{"compound": "half-Heusler ZrPdPb", "space_group": "F-43m", "method": "r2SCAN", "phonon entropy at 50 K [J/(mol K)]": 13.5, "phonon entropy at 100 K [J/(mol K)]": 42.3, "phonon entropy at 200 K [J/(mol K)]": 85.5, "phonon entropy at 298 K [J/(mol K)]": 113.7, "phonon entropy at 600 K [J/(mol K)]": 165.0, "phonon entropy at 1000 K [J/(mol K)]": 203.1}
{"compound": "Rh3TmC", "space_group": "Pm-3m", "method": "r2SCAN", "phonon entropy at 50 K [J/(mol K)]": 16.0, "phonon entropy at 100 K [J/(mol K)]": 56.0, "phonon entropy at 200 K [J/(mol K)]": 118.0, "phonon entropy at 298 K [J/(mol K)]": 161.0, "phonon entropy at 600 K [J/(mol K)]": 243.0, "phonon entropy at 1000 K [J/(mol K)]": 305.5}
{"compound": "CaScB2O6", "space_group": "R-3", "method": "r2SCAN", "phonon entropy at 50 K [J/(mol K)]": 9, "phonon entropy at 100 K [J/(mol K)]": 41, "phonon entropy at 200 K [J/(mol K)]": 114, "phonon entropy at 298 K [J/(mol K)]": 175, "phonon entropy at 600 K [J/(mol K)]": 312, "phonon entropy at 1000 K [J/(mol K)]": 428}
{"compound": "1:2 ordered perovskite Ta2ZnBa3O9", "method": "r2SCAN", "phonon entropy at 50 K [J/(mol K)]": 30, "phonon entropy at 100 K [J/(mol K)]": 106, "phonon entropy at 200 K [J/(mol K)]": 252, "phonon entropy at 298 K [J/(mol K)]": 366, "phonon entropy at 600 K [J/(mol K)]": 598, "phonon entropy at 1000 K [J/(mol K)]": 783}
{"compound": "TaAg3Se4", "space_group": "P-43m", "method": "r2SCAN+rVV10", "phonon entropy at 50 K [J/(mol K)]": 71.2, "phonon entropy at 100 K [J/(mol K)]": 150.4, "phonon entropy at 200 K [J/(mol K)]": 265.6, "phonon entropy at 298 K [J/(mol K)]": 340.0, "phonon entropy at 600 K [J/(mol K)]": 476.0, "phonon entropy at 1000 K [J/(mol K)]": 577.6}
{"compound": "HfNF", "space_group": "P21/c", "method": "r2SCAN", "phonon entropy at 50 K [J/(mol K)]": 4.5, "phonon entropy at 100 K [J/(mol K)]": 17.4, "phonon entropy at 200 K [J/(mol K)]": 43.5, "phonon entropy at 298 K [J/(mol K)]": 64.8, "phonon entropy at 600 K [J/(mol K)]": 110.1, "phonon entropy at 1000 K [J/(mol K)]": 146.7}
{"compound": "Al2BaSiS6", "space_group": "P1", "method": "r2SCAN", "phonon entropy at 50 K [J/(mol K)]": 33, "phonon entropy at 100 K [J/(mol K)]": 91, "phonon entropy at 200 K [J/(mol K)]": 193, "phonon entropy at 298 K [J/(mol K)]": 271, "phonon entropy at 600 K [J/(mol K)]": 430, "phonon entropy at 1000 K [J/(mol K)]": 554}
{"compound": "ZnBi2O4", "space_group": "C2/m", "method": "r2SCAN+rVV10", "phonon entropy at 50 K [J/(mol K)]": 28.7, "phonon entropy at 100 K [J/(mol K)]": 70.0, "phonon entropy at 200 K [J/(mol K)]": 140.0, "phonon entropy at 298 K [J/(mol K)]": 195.3, "phonon entropy at 600 K [J/(mol K)]": 306.6, "phonon entropy at 1000 K [J/(mol K)]": 392.7}
{"compound": "Al2InF9", "space_group": "P321", "method": "r2SCAN", "phonon entropy at 50 K [J/(mol K)]": 14, "phonon entropy at 100 K [J/(mol K)]": 58, "phonon entropy at 200 K [J/(mol K)]": 155, "phonon entropy at 298 K [J/(mol K)]": 239, "phonon entropy at 600 K [J/(mol K)]": 420, "phonon entropy at 1000 K [J/(mol K)]": 566}
{"compound": "NbVO4", "space_group": "P21/c", "method": "r2SCAN+U", "phonon entropy at 50 K [J/(mol K)]": 3.6, "phonon entropy at 100 K [J/(mol K)]": 18.0, "phonon entropy at 200 K [J/(mol K)]": 60.0, "phonon entropy at 298 K [J/(mol K)]": 100.2, "phonon entropy at 600 K [J/(mol K)]": 189.6, "phonon entropy at 1000 K [J/(mol K)]": 262.2}
{"compound": "GaMgF5", "space_group": "P212121", "method": "r2SCAN", "phonon entropy at 50 K [J/(mol K)]": 7.0, "phonon entropy at 100 K [J/(mol K)]": 32.2, "phonon entropy at 200 K [J/(mol K)]": 93.1, "phonon entropy at 298 K [J/(mol K)]": 144.2, "phonon entropy at 600 K [J/(mol K)]": 252.7, "phonon entropy at 1000 K [J/(mol K)]": 338.8}
{"compound": "CuSiAsS", "space_group": "R3m", "method": "r2SCAN", "phonon entropy at 50 K [J/(mol K)]": 10.8, "phonon entropy at 100 K [J/(mol K)]": 34.4, "phonon entropy at 200 K [J/(mol K)]": 78.4, "phonon entropy at 298 K [J/(mol K)]": 111.6, "phonon entropy at 600 K [J/(mol K)]": 176.4, "phonon entropy at 1000 K [J/(mol K)]": 226.4}
{"compound": "CaCu5-type Cu5Y", "method": "r2SCAN", "phonon entropy at 50 K [J/(mol K)]": 19.2, "phonon entropy at 100 K [J/(mol K)]": 69.6, "phonon entropy at 200 K [J/(mol K)]": 152.4, "phonon entropy at 298 K [J/(mol K)]": 207.6, "phonon entropy at 600 K [J/(mol K)]": 309.0, "phonon entropy at 1000 K [J/(mol K)]": 385.2}
{"compound": "Si5H8Cl4", "space_group": "I-4", "method": "r2SCAN+rVV10", "phonon entropy at 50 K [J/(mol K)]": 46, "phonon entropy at 100 K [J/(mol K)]": 119, "phonon entropy at 200 K [J/(mol K)]": 233, "phonon entropy at 298 K [J/(mol K)]": 323, "phonon entropy at 600 K [J/(mol K)]": 529, "phonon entropy at 1000 K [J/(mol K)]": 707}
{"compound": "Co3BaO6", "space_group": "C2/m", "method": "r2SCAN+U", "phonon entropy at 50 K [J/(mol K)]": 13, "phonon entropy at 100 K [J/(mol K)]": 39, "phonon entropy at 200 K [J/(mol K)]": 99, "phonon entropy at 298 K [J/(mol K)]": 160, "phonon entropy at 600 K [J/(mol K)]": 303, "phonon entropy at 1000 K [J/(mol K)]": 423}
{"compound": "Cd5SeS4", "space_group": "R3m", "method": "r2SCAN+rVV10", "phonon entropy at 50 K [J/(mol K)]": 71, "phonon entropy at 100 K [J/(mol K)]": 156, "phonon entropy at 200 K [J/(mol K)]": 288, "phonon entropy at 298 K [J/(mol K)]": 378, "phonon entropy at 600 K [J/(mol K)]": 546, "phonon entropy at 1000 K [J/(mol K)]": 672}
{"compound": "Al4Gd4O11", "space_group": "Pm", "method": "r2SCAN", "phonon entropy at 50 K [J/(mol K)]": 21, "phonon entropy at 100 K [J/(mol K)]": 80, "phonon entropy at 200 K [J/(mol K)]": 217, "phonon entropy at 298 K [J/(mol K)]": 342, "phonon entropy at 600 K [J/(mol K)]": 623, "phonon entropy at 1000 K [J/(mol K)]": 853}
{"compound": "SrAgAs", "space_group": "P63/mmc", "method": "r2SCAN", "phonon entropy at 50 K [J/(mol K)]": 20.4, "phonon entropy at 100 K [J/(mol K)]": 54.3, "phonon entropy at 200 K [J/(mol K)]": 99.9, "phonon entropy at 298 K [J/(mol K)]": 128.7, "phonon entropy at 600 K [J/(mol K)]": 180.0, "phonon entropy at 1000 K [J/(mol K)]": 218.1}
{"compound": "Sr5Bi2O2", "space_group": "P4/mmm", "method": "r2SCAN+rVV10", "phonon entropy at 50 K [J/(mol K)]": 57.6, "phonon entropy at 100 K [J/(mol K)]": 146.7, "phonon entropy at 200 K [J/(mol K)]": 272.7, "phonon entropy at 298 K [J/(mol K)]": 355.5, "phonon entropy at 600 K [J/(mol K)]": 507.6, "phonon entropy at 1000 K [J/(mol K)]": 621.0}
{"compound": "monoclinic V2O3", "method": "r2SCAN+U", "phonon entropy at 50 K [J/(mol K)]": 1.5, "phonon entropy at 100 K [J/(mol K)]": 11.0, "phonon entropy at 200 K [J/(mol K)]": 43.5, "phonon entropy at 298 K [J/(mol K)]": 76.0, "phonon entropy at 600 K [J/(mol K)]": 150.0, "phonon entropy at 1000 K [J/(mol K)]": 210.5, "observed": "V2O3 (karelianite, R-3c): standard entropy = 98.1 J/(mol K)"}
{"compound": "Sc2Ba3F12", "space_group": "P4/mbm", "method": "r2SCAN", "phonon entropy at 50 K [J/(mol K)]": 39, "phonon entropy at 100 K [J/(mol K)]": 131, "phonon entropy at 200 K [J/(mol K)]": 311, "phonon entropy at 298 K [J/(mol K)]": 449, "phonon entropy at 600 K [J/(mol K)]": 724, "phonon entropy at 1000 K [J/(mol K)]": 937}
{"compound": "Sn4S5", "space_group": "I4/m", "method": "r2SCAN+rVV10", "phonon entropy at 50 K [J/(mol K)]": 51.3, "phonon entropy at 100 K [J/(mol K)]": 142.2, "phonon entropy at 200 K [J/(mol K)]": 273.6, "phonon entropy at 298 K [J/(mol K)]": 358.2, "phonon entropy at 600 K [J/(mol K)]": 512.1, "phonon entropy at 1000 K [J/(mol K)]": 626.4}
{"compound": "VMgO3", "space_group": "Cmcm", "method": "r2SCAN+U", "phonon entropy at 50 K [J/(mol K)]": 4.5, "phonon entropy at 100 K [J/(mol K)]": 17.5, "phonon entropy at 200 K [J/(mol K)]": 51.0, "phonon entropy at 298 K [J/(mol K)]": 82.5, "phonon entropy at 600 K [J/(mol K)]": 154.0, "phonon entropy at 1000 K [J/(mol K)]": 214.0}
{"compound": "Ta2Ca3O8", "space_group": "Cmce", "method": "r2SCAN", "phonon entropy at 50 K [J/(mol K)]": 22, "phonon entropy at 100 K [J/(mol K)]": 75, "phonon entropy at 200 K [J/(mol K)]": 187, "phonon entropy at 298 K [J/(mol K)]": 278, "phonon entropy at 600 K [J/(mol K)]": 473, "phonon entropy at 1000 K [J/(mol K)]": 630}
{"compound": "BaMnH9", "space_group": "P63/mmc", "method": "r2SCAN", "phonon entropy at 50 K [J/(mol K)]": 18, "phonon entropy at 100 K [J/(mol K)]": 46, "phonon entropy at 200 K [J/(mol K)]": 97, "phonon entropy at 298 K [J/(mol K)]": 136, "phonon entropy at 600 K [J/(mol K)]": 240, "phonon entropy at 1000 K [J/(mol K)]": 343}
{"compound": "Mg14CdZnO16", "space_group": "Pmmm", "method": "r2SCAN", "phonon entropy at 50 K [J/(mol K)]": 10, "phonon entropy at 100 K [J/(mol K)]": 64, "phonon entropy at 200 K [J/(mol K)]": 275, "phonon entropy at 298 K [J/(mol K)]": 490, "phonon entropy at 600 K [J/(mol K)]": 970, "phonon entropy at 1000 K [J/(mol K)]": 1360}
{"compound": "CaSO3", "space_group": "P21/c", "method": "r2SCAN", "phonon entropy at 50 K [J/(mol K)]": 5.0, "phonon entropy at 100 K [J/(mol K)]": 23.0, "phonon entropy at 200 K [J/(mol K)]": 62.5, "phonon entropy at 298 K [J/(mol K)]": 94.5, "phonon entropy at 600 K [J/(mol K)]": 165.5, "phonon entropy at 1000 K [J/(mol K)]": 225.0, "observed": "CaSO3 (phase not stated): standard entropy = 101.4 J/(mol K) (298 K)"}
{"compound": "BaS2", "space_group": "I4/mcm", "method": "r2SCAN+rVV10", "phonon entropy at 50 K [J/(mol K)]": 14.4, "phonon entropy at 100 K [J/(mol K)]": 41.1, "phonon entropy at 200 K [J/(mol K)]": 81.3, "phonon entropy at 298 K [J/(mol K)]": 108.3, "phonon entropy at 600 K [J/(mol K)]": 158.4, "phonon entropy at 1000 K [J/(mol K)]": 196.2}
{"compound": "GeS2", "space_group": "Ibam", "method": "r2SCAN+rVV10", "phonon entropy at 50 K [J/(mol K)]": 14.1, "phonon entropy at 100 K [J/(mol K)]": 33.9, "phonon entropy at 200 K [J/(mol K)]": 66.6, "phonon entropy at 298 K [J/(mol K)]": 91.2, "phonon entropy at 600 K [J/(mol K)]": 139.8, "phonon entropy at 1000 K [J/(mol K)]": 177.3, "observed": "GeS2 (phase not stated): standard entropy = 87.446 J/(mol K) (298.15 K)"}
{"compound": "BeCu2SiS4", "space_group": "I-42m", "method": "r2SCAN", "phonon entropy at 50 K [J/(mol K)]": 16.0, "phonon entropy at 100 K [J/(mol K)]": 54.4, "phonon entropy at 200 K [J/(mol K)]": 131.2, "phonon entropy at 298 K [J/(mol K)]": 192.8, "phonon entropy at 600 K [J/(mol K)]": 319.2, "phonon entropy at 1000 K [J/(mol K)]": 418.4}
{"compound": "In2CrTiF8", "space_group": "P-1", "method": "r2SCAN+U+rVV10", "phonon entropy at 50 K [J/(mol K)]": 43, "phonon entropy at 100 K [J/(mol K)]": 116, "phonon entropy at 200 K [J/(mol K)]": 245, "phonon entropy at 298 K [J/(mol K)]": 341, "phonon entropy at 600 K [J/(mol K)]": 533, "phonon entropy at 1000 K [J/(mol K)]": 682}
{"compound": "Ir4Si5", "space_group": "P21/m", "method": "r2SCAN", "phonon entropy at 50 K [J/(mol K)]": 19.8, "phonon entropy at 100 K [J/(mol K)]": 67.5, "phonon entropy at 200 K [J/(mol K)]": 160.2, "phonon entropy at 298 K [J/(mol K)]": 233.1, "phonon entropy at 600 K [J/(mol K)]": 378.0, "phonon entropy at 1000 K [J/(mol K)]": 490.5}